Calculated properties

Within r2SCAN+rVV10 with HSE06 band edges, a molybdenum monocarbide (10-10)/indium phosphide (110) stack (remark: this method failed a lab check: a barrier's change between two metals on one substrate) is found to have a Schottky barrier to the conduction band of 0.09 eV and a Schottky barrier to the valence band of 1.30 eV.

SrPd5Sb3 [Cmcm] was studied in r2SCAN, where its density of states at the Fermi level with spin-orbit coupling equals 0.40 per eV per atom.

Within r2SCAN, BaSi [Cmcm, #63] is found to have an average Bader charge of Ba of 1.11 e and an average Bader charge of Si of -1.11 e.

In<sub>3</sub>La<sub>2</sub>Sr [P4/mmm, #123] was studied in r2SCAN, where its density of states at the Fermi energy equals 0.55 per eV per atom.

Within r2SCAN, W<sub>4</sub>SrC<sub>4</sub> [I4/m, #87] is found to have a heat of formation of -0.04 eV/atom.

Ti9B2N8 [R-3m] was studied in r2SCAN, where its magnetization M equals 0.00 Bohr magnetons per atom.

ZnBeTeSe [Pmc2<sub>1</sub>, #26] was studied in r2SCAN, where its mean atomic volume equals 22.6 Å3/atom.

IrRuNi [Ama2, #40] was studied in r2SCAN, where its maximum ρλ over the transport axes equals 10.3 ×10⁻¹⁶ Ω m².